Simulation summary

TiPd5P (P4/mmm); PET-OMat-S (machine-learned potential); unit cell volume (7 atoms): 106.5 Å³
NaTi2O4 (Fd-3m); DFT (PBEsol); unit cell volume: 639.3 Å³; number of atoms in the cell: 56
hcp Li (P63/mmc); r2SCAN meta-GGA; unit cell volume (2 atoms): 41.97 Å³; volume per atom: 20.99 Å³
langasite-type TaGa₃Sr₃Si₂O₁₄; DFT-LDA; unit cell volume: 290.7 Å³; number of atoms in the cell: 23; volume per atom: 12.64 Å³
HfLi₂Cs₂S₄ (C222); PET-MAD-S 1.6 (machine-learned potential); unit cell volume: 515.5 Å³; number of formula units Z: 2
Mn₂RaP₂ (I4/mmm); r2SCAN meta-GGA; unit cell volume: 222.5 Å³; number of formula units Z: 2; volume per atom: 22.25 Å³
VLiF₄ (I4₁md); r²SCAN+rVV10; unit cell volume (Z = 4): 252.5 Å³; volume per atom: 10.52 Å³
C₁₅H₁₉NO₄S (P2₁); r²SCAN+rVV10; unit cell volume: 716.8 Å³; number of formula units Z: 2
AuPd₃Sb₆Te₂ (R-3); r2SCAN meta-GGA; unit cell volume (hexagonal axes): 864.7 Å³; number of formula units Z: 3
InGaO3 (Cm); DFT (PBEsol); unit cell volume: 239.7 Å³; number of atoms in the cell: 20; volume per atom: 11.98 Å³
ScHF2 (P4/mmm); DFT (PBEsol); unit cell volume: 62.30 Å³; number of formula units Z: 1
chalcopyrite ZnSnAs2 (I-42d); optB86b-vdW; unit cell volume: 409.3 Å³; number of formula units Z: 4